Simulation summary

compound	symmetry	system	theory	linear specific heat coefficient γ [mJ/(mol K²)]
intermetallic CrFeCoGa	F-43m	(110) face, slab thickness = 4.0 Å	PBEsol+DMFT	21.692
intermetallic Ti3Sn	Pmmn	uniaxially strained by +2% along [001]	PBEsol+DMFT	14.940
nickel gallium germanide (NiGaGe)	P4/nmm	-	PBEsol+DMFT	2.802
HfRuVN3	Imm2	on the lattice of HfTiVN3	PBEsol+DMFT	42.570
iron germanide (Fe3Ge)	Pm-3n	-	PBEsol+DMFT	89.20
Co3Se4	C2/m	-	PBEsol+DMFT	25.130
IrCoCu2Al6	P3m1	-	PBEsol+DMFT	5.72
intermetallic MgLaPd2Al	I-4m2	-	PBEsol+DMFT	6.175